- tetragonal Sc2InO2 [I4/mmm, #139]: r2SCAN meta-GGA unit cell volume (10 atoms) 174.9 Å³
- fluorite-type lutetium dihydride: PET-OMAD-S (machine-learned potential) unit cell volume (Z = 4) 122.8 Å³
- L12 FePd3: DFT (PBEsol) unit cell volume (4 atoms) 55.97 Å³
- NbW2Te2Se4 [P3m1]: r2SCAN+rVV10 unit cell volume (Z = 1) 209.2 Å³